Compound  Symmetry  Method  Remark  Result
Ti2V2Si3Pd  Pmmm  PBEsol  -  conventional cell volume 107.6 Å³; number of formula units Z 1
Mg₆ZnIn₂  No. 189  PET-OMat-S (machine-learned potential)  -  unit cell volume (9 atoms) 197.0 Å³; volume per atom 21.88 Å³
Tl2ZnSnBr6  R-3  r2SCAN+rVV10  -  cell volume V (hexagonal axes) 939.6 Å³; number of atoms in the cell 30
Mg5CdO6  P2/m  PBE  -  conventional cell volume (12 atoms) 123.9 Å³
Hf2GeN4  I-42d  LDA  -  conventional cell volume 343.9 Å³; number of formula units Z 4; volume per atom 12.28 Å³
MgZnSi  No. 189  PET-OMAD-S (machine-learned potential)  -  unit cell volume (9 atoms) 148.3 Å³; volume per atom 16.48 Å³
PbTi4O9  C2  HSE06  -  cell volume V 385.6 Å³; number of atoms in the cell 28
AlSb  F-43m  PBE  -  cell volume V 241.1 Å³; number of atoms in the cell 8; volume per atom 30.14 Å³
Ag₇Hg₂Cl₁₁  No. 12  r2SCAN  -  cell volume (40 atoms) 980.4 Å³
Tl8BaSnTe6  I4/m  r2SCAN+rVV10  -  conventional cell volume 1072 Å³; number of formula units Z 2
Heusler Co₂MnGa  No. 225  rev-vdW-DF2  -  unit-cell volume (16 atoms) 182.0 Å³
ScZr₂P  No. 63  PBEsol  -  unit cell volume (Z = 4) 309.5 Å³
B₄P₃Sb  No. 156  BEEF-vdW  -  unit cell volume 106.8 Å³; number of formula units Z 1
MgRhAl₁₁  No. 12  r2SCAN  -  unit cell volume (26 atoms) 429.0 Å³
wolframite-type FeVO4  P2/c  PBEsol  not the ground state  unit-cell volume 116.9 Å³; number of atoms in the cell 12
In2AlPAs2  Pm  PBEsol  -  unit cell volume (Z = 2) 304.0 Å³; volume per atom 25.33 Å³